Computed values

Co5Sr6O15 [C2]
functional: r2SCAN+U
√⟨u²⟩ per Cartesian component for Sr at 0 K: 0.040 Å
√⟨u²⟩ per Cartesian component for Co at 0 K: 0.035 Å
√⟨u²⟩ per Cartesian component for O at 0 K: 0.056 Å